Simulation summary

SevenNet-0 (machine-learned potential) run on KLi4TaO5 (No. 2) finished: unit cell volume (Z = 2) = 249.2 Å³
r2SCAN meta-GGA run on Li10Zn2O7 (P-1) finished: unit cell volume (19 atoms) = 171.0 Å³